Task: estimate the PET-OMat-S (machine-learned potential) result for orthorhombic Y₂SrS₃ (Immm).
Answer: volume of the unit cell 274.8 Å³ and number of formula units Z 2